According to r2SCAN, MgZrAgZn (F-43m) has a plasma frequency of 4.90 eV, a rms Fermi velocity of 6.46 ×10⁵ m/s and a resistivity times mean free path of 13.4 ×10⁻¹⁶ Ω m². According to r2SCAN, TiTa3Mo4 (P4/mmm) has a plasma frequency of 7.44 eV, a rms Fermi velocity of 5.83 ×10⁵ m/s, a resistivity times mean free path of 5.88 ×10⁻¹⁶ Ω m², a lowest plasma frequency of 7.34 eV, a highest plasma frequency of 7.65 eV and a resistivity times mean free path along best axis of 5.83 ×10⁻¹⁶ Ω m². According to r2SCAN, ScCoCuAl (F-43m) has a plasma frequency of 4.08 eV, a rms Fermi velocity of 4.50 ×10⁵ m/s and a resistivity times mean free path of 14.3 ×10⁻¹⁶ Ω m². At the r2SCAN level, YbFe2Si2 (I4/mmm) shows a plasma frequency of 3.28 eV, a rms Fermi velocity of 2.77 ×10⁵ m/s, a resistivity times mean free path of 13.6 ×10⁻¹⁶ Ω m², a lowest plasma frequency of 3.01 eV, a highest plasma frequency of 3.42 eV and a resistivity times mean free path along best axis of 12.9 ×10⁻¹⁶ Ω m². At the r2SCAN level, Sr5Zn4In (P4/mmm) shows a plasma frequency of 4.59 eV, a rms Fermi velocity of 6.07 ×10⁵ m/s, a resistivity times mean free path of 16.0 ×10⁻¹⁶ Ω m², a lowest plasma frequency of 4.17 eV, a highest plasma frequency of 4.79 eV and a resistivity times mean free path along best axis of 14.0 ×10⁻¹⁶ Ω m². According to r2SCAN+rVV10, Sr2CaLaTe4 (P2/m) has a plasma frequency of 2.86 eV, a rms Fermi velocity of 6.03 ×10⁵ m/s, a resistivity times mean free path of 36.4 ×10⁻¹⁶ Ω m², a lowest plasma frequency of 2.68 eV, a highest plasma frequency of 3.00 eV and a resistivity times mean free path along best axis of 33.7 ×10⁻¹⁶ Ω m². According to r2SCAN, Pd4Cu3In (I4/mmm) has a plasma frequency of 5.55 eV, a rms Fermi velocity of 8.16 ×10⁵ m/s, a resistivity times mean free path of 13.8 ×10⁻¹⁶ Ω m², a lowest plasma frequency of 5.28 eV, a highest plasma frequency of 6.06 eV and a resistivity times mean free path along best axis of 11.7 ×10⁻¹⁶ Ω m². At the r2SCAN level, Pd3Au2In2 (C2/m) shows a plasma frequency of 6.71 eV, a rms Fermi velocity of 9.09 ×10⁵ m/s, a resistivity times mean free path of 10.2 ×10⁻¹⁶ Ω m², a lowest plasma frequency of 6.07 eV, a highest plasma frequency of 7.16 eV and a resistivity times mean free path along best axis of 9.01 ×10⁻¹⁶ Ω m². At the r2SCAN level, Ag4Au4Ga (I4/mmm) shows a plasma frequency of 6.92 eV, a rms Fermi velocity of 10.8 ×10⁵ m/s, a resistivity times mean free path of 11.5 ×10⁻¹⁶ Ω m², a lowest plasma frequency of 6.83 eV, a highest plasma frequency of 7.09 eV and a resistivity times mean free path along best axis of 10.3 ×10⁻¹⁶ Ω m². According to r2SCAN, Y2Co5Ni12 (R-3m) has a plasma frequency of 3.45 eV, a rms Fermi velocity of 2.56 ×10⁵ m/s, a resistivity times mean free path of 15.3 ×10⁻¹⁶ Ω m², a lowest plasma frequency of 3.40 eV, a highest plasma frequency of 3.48 eV and a resistivity times mean free path along best axis of 14.8 ×10⁻¹⁶ Ω m². At the r2SCAN level, Eu2Au3Al4Si2 (Cmmm) shows a plasma frequency of 3.54 eV, a rms Fermi velocity of 4.39 ×10⁵ m/s, a resistivity times mean free path of 18.7 ×10⁻¹⁶ Ω m², a lowest plasma frequency of 2.70 eV, a highest plasma frequency of 4.03 eV and a resistivity times mean free path along best axis of 14.9 ×10⁻¹⁶ Ω m². At the r2SCAN level, CaPd2Zn3 (P6/mmm) shows a plasma frequency of 5.98 eV, a rms Fermi velocity of 7.77 ×10⁵ m/s, a resistivity times mean free path of 11.4 ×10⁻¹⁶ Ω m², a lowest plasma frequency of 5.10 eV, a highest plasma frequency of 7.44 eV and a resistivity times mean free path along best axis of 8.45 ×10⁻¹⁶ Ω m². According to r2SCAN, Pd5PtAl2 (Pbam) has a plasma frequency of 4.72 eV, a rms Fermi velocity of 4.08 ×10⁵ m/s, a resistivity times mean free path of 10.6 ×10⁻¹⁶ Ω m², a lowest plasma frequency of 4.59 eV, a highest plasma frequency of 4.81 eV and a resistivity times mean free path along best axis of 10.3 ×10⁻¹⁶ Ω m². According to r2SCAN, Au2Zn2Al (Pmmn) has a plasma frequency of 7.69 eV, a rms Fermi velocity of 11.7 ×10⁵ m/s, a resistivity times mean free path of 10.1 ×10⁻¹⁶ Ω m², a lowest plasma frequency of 6.22 eV, a highest plasma frequency of 8.40 eV and a resistivity times mean free path along best axis of 8.52 ×10⁻¹⁶ Ω m². At the r2SCAN level, YNiGaAl3 (Cmcm) shows a plasma frequency of 4.42 eV, a rms Fermi velocity of 6.14 ×10⁵ m/s, a resistivity times mean free path of 16.7 ×10⁻¹⁶ Ω m², a lowest plasma frequency of 2.98 eV, a highest plasma frequency of 5.01 eV and a resistivity times mean free path along best axis of 13.0 ×10⁻¹⁶ Ω m². At the r2SCAN level, Cu2Ag4Au5 (Pbam) shows a plasma frequency of 6.23 eV, a rms Fermi velocity of 9.62 ×10⁵ m/s, a resistivity times mean free path of 12.9 ×10⁻¹⁶ Ω m², a lowest plasma frequency of 5.22 eV, a highest plasma frequency of 7.41 eV and a resistivity times mean free path along best axis of 8.70 ×10⁻¹⁶ Ω m².